Computed values

Q: What does r2SCAN+D3(BJ)-ATM give for SrCaHf2O6 (space group Cmmm, orthorhombic)?
A: The unit cell volume is 265.4 Å³, the number of formula units Z is 2 and the volume per atom is 13.27 Å³.

Q: What does vdW-DF3-opt1 give for WReSSe3 (space group Pmn2_1, orthorhombic)?
A: The unit cell volume (Z = 2) is 233.7 Å³.

Task: estimate the PET-OMAD-S (machine-learned potential) result for TaSi2CGe2 (space group P3m1, trigonal).
Answer: unit cell volume (Z = 1) 91.95 Å³

Q: What does PET-OMat-S (machine-learned potential) give for inverse perovskite Sr3SnO?
A: The unit cell volume (5 atoms) is 139.5 Å³ and the volume per atom is 27.90 Å³.

Q: What does LDA give for CaYSeS (space group R3m)?
A: The unit cell volume (hexagonal axes, 12 atoms) is 261.8 Å³.

Task: estimate the PET-MAD-S 1.6 (machine-learned potential) result for CuZnAl4 (space group I422).
Answer: unit cell volume 179.6 Å³ and number of atoms in the cell 12

Task: estimate the r2SCAN result for CaSiF6 (space group Fm-3m, cubic).
Answer: unit cell volume (Z = 4) 487.0 Å³

Q: What does r2SCAN give for La5AuGa4Al15 (space group I4mm)?
A: The unit cell volume is 1036 Å³ and the number of formula units Z is 2.

Task: estimate the PBEsol result for NbTa2Mo (space group Fm-3m).
Answer: unit cell volume (16 atoms) 270.1 Å³

Task: estimate the PET-OMat-S (machine-learned potential) result for GaAlPSb (space group Pmm2, orthorhombic).
Answer: unit cell volume 100.8 Å³ and number of formula units Z 1

Q: What does r2SCAN give for Ti5GaSb3 (space group P6_3/mcm, hexagonal)?
A: The unit cell volume (Z = 2) is 321.5 Å³.

Q: What does r2SCAN give for CoNi3Si8 (space group Cmmm, orthorhombic)?
A: The unit cell volume (24 atoms) is 306.1 Å³.